Computed values

Within r2SCAN, Sc2GeAsO2 (P21/m) is found to have a unit cell volume of 187.8 Å³ and a number of atoms in the cell of 12.

Within r2SCAN, IrRuY2 (Fm-3m, No. 225) is found to have a cell volume of 314.9 Å³ and a number of formula units Z of 4.

CdHgCs2F6 (Fm-3m, No. 225) was studied in PBEsol, where its volume of the unit cell equals 736.8 Å³, its number of atoms in the cell equals 40 and its volume per atom equals 18.42 Å³.

AlInLa6 (P4/mmm, No. 123) was studied in r2SCAN+rVV10, where its unit-cell volume equals 249.7 Å³ and its number of formula units Z equals 1.

In2Eu (P63/mmc, No. 194) was studied in r2SCAN, where its cell volume V equals 169.0 Å³ and its number of atoms in the cell equals 6.

Within r2SCAN, Ir4Mn2P (I4/mmm, No. 139) is found to have a unit cell volume of 196.1 Å³ and a number of formula units Z of 2.

W3Zr3C5 (Cm, No. 8) was studied in PBEsol, where its conventional cell volume (22 atoms) equals 269.5 Å³.

PbC (R-3m, No. 166) was studied in PBEsol, where its unit cell volume (hexagonal axes, Z = 6) equals 250.2 Å³ and its volume per atom equals 20.85 Å³.

TiZrGe2Si2 (F222, No. 22) was studied in PBE, where its cell volume equals 393.0 Å³, its number of atoms in the cell equals 24 and its volume per atom equals 16.37 Å³.

RuNaCs2C6N6 (Fm-3m, No. 225) was studied in PBEsol, where its conventional cell volume equals 1387 Å³, its number of atoms in the cell equals 64 and its volume per atom equals 21.67 Å³.

AgPS3 (C2/m) was studied in MACE-MPA-0 (machine-learned potential), where its unit-cell volume equals 494.7 Å³, its number of atoms in the cell equals 20 and its volume per atom equals 24.73 Å³.

Within PBEsol, BiHgRbCl6 (P312, No. 149) is found to have a cell volume (Z = 1) of 301.2 Å³.

Ru4MoGe3 (I4/mmm, No. 139) was studied in r2SCAN, where its volume of the conventional unit cell equals 224.8 Å³ and its number of formula units Z equals 2.

MoWF6 (Pmna, No. 53) was studied in r2SCAN+U, where its volume of the conventional unit cell equals 249.6 Å³ and its number of atoms in the cell equals 16.

Within HSE06, bismoclite (BiOCl) is found to have a unit-cell volume of 119.2 Å³, a number of atoms in the cell of 6 and a volume per atom of 19.86 Å³.

Co3W (P-6m2, No. 187) was studied in EAM (force field), where its unit cell volume equals 51.41 Å³ and its number of atoms in the cell equals 4.